First-principles data

* C3H3N3Cl4 [C2]: r2SCAN+D4 energy above the convex hull of competing phases 317 meV per atom
* MgMnNiGa [F-43m]: r2SCAN energy above the convex hull of competing phases 98 meV per atom, density of states at the Fermi level 0.23 per eV per atom
* Rh3InSnSe2 [R-3m]: r2SCAN energy above the convex hull of competing phases -2 meV per atom, cohesion energy 4.39 eV/atom
* NiCd4 [Im-3m]: r2SCAN energy above the convex hull of competing phases 17 meV per atom, density of states at the Fermi level 0.31 per eV per atom
* UIrPtAlSi [P4/nmm]: r2SCAN energy above the convex hull of competing phases -41 meV per atom, density of states at the Fermi level 0.71 per eV per atom
* NaReN2 [R3m]: r2SCAN energy above the convex hull of competing phases 10 meV per atom
* LiBe6H13 [P21/c]: r2SCAN energy above the convex hull of competing phases 8 meV per atom
* ScTaO4 [I-4m2]: r2SCAN energy above the convex hull of competing phases 31 meV per atom
* CuTh3PO5 [P3m1]: r2SCAN energy above the convex hull of competing phases 141 meV per atom
* CrGeO4 [I41/a]: r2SCAN+U energy above the convex hull of competing phases 25 meV per atom
* LaMnNi4 [P63/mmc]: r2SCAN energy above the convex hull of competing phases 40 meV per atom, density of states at the Fermi level 0.66 per eV per atom
* Fe3(H2PO4)(PO4)(OH)5·H2O [Cm]: r2SCAN+U+rVV10 energy above the convex hull of competing phases 41 meV per atom
* MnV3O5 [P-1]: r2SCAN+U energy above the convex hull of competing phases 29 meV per atom
* CuMgMn3Ti3O12 [P1]: r2SCAN energy above the convex hull of competing phases 48 meV per atom
* SrBeO2 [Cmce]: r2SCAN energy above the convex hull of competing phases 8 meV per atom
* Hg3Re2O8 [P-1]: r2SCAN+rVV10 energy above the convex hull of competing phases 23 meV per atom, cohesion energy 4.45 eV/atom
* Pb3O2(CO3) [Pna21]: r2SCAN+rVV10 energy above the convex hull of competing phases 9 meV per atom
* TiRuB [P-62m]: r2SCAN energy above the convex hull of competing phases 26 meV per atom
* Ba2PdUO6 [C2/m]: r2SCAN+rVV10 energy above the convex hull of competing phases 25 meV per atom
* Cs2Co2O5 [Cmc21]: r2SCAN+U energy above the convex hull of competing phases 76 meV per atom
* zirconium(IV) oxide (ZrO2) [P21/m]: r2SCAN energy above the convex hull of competing phases 20 meV per atom
* KZnSb [P63/mmc]: PBE energy above the convex hull of competing phases -93 meV per atom
* LiBC2 [Cmcm]: r2SCAN energy above the convex hull of competing phases 55 meV per atom, cohesion energy 6.03 eV/atom
* Ca3MgSi2 [P21/m]: r2SCAN+rVV10 energy above the convex hull of competing phases 16 meV per atom
* PtSnBr6 [R3]: rev-vdW-DF2 energy above the convex hull of competing phases 18 meV per atom
* W3Re2B4C3 [P3m1]: r2SCAN energy above the convex hull of competing phases 78 meV per atom, cohesion energy 7.46 eV/atom, density of states at the Fermi level 0.23 per eV per atom
* ZnBe2Pt2S5 [I-4m2]: HSEsol energy above the convex hull of competing phases 29 meV per atom
* LiZrOsSn [F-43m]: r2SCAN energy above the convex hull of competing phases 57 meV per atom, density of states at the Fermi level 1.06 per eV per atom
* Na4RhH4 [I4/m]: r2SCAN+rVV10 energy above the convex hull of competing phases 50 meV per atom, density of states at the Fermi level 0.12 per eV per atom
* V2PO4N [Cc]: r2SCAN+rVV10 energy above the convex hull of competing phases 61 meV per atom
* Li2Mn3Te4 [I-42m]: r2SCAN+rVV10 energy above the convex hull of competing phases 24 meV per atom
* TiTaCo [Fddd]: PBE energy above the convex hull of competing phases 31 meV per atom